Simulation summary

Fe3Sn7 (Im-3m), neutral H_i, 40-atom cell, Fe-rich
functional: r2SCAN+rVV10
formation energy: 0.15 eV